Computed values

Task: estimate the PBEsol result for Co2ZnGa (#139).
Answer: magnetic moment per formula unit 0.00 μB

Q: What does r2SCAN+rVV10 give for LiAlSeS (#25)?
A: The total spin moment is 0.00 μB per formula unit.

Task: estimate the r2SCAN result for Mn2Pd3S6 (#229).
Answer: net moment per formula unit 8.00 μB

Task: estimate the r2SCAN+rVV10 result for CaAu(BF4)F6 (#143).
Answer: total magnetic moment 0.00 μB per formula unit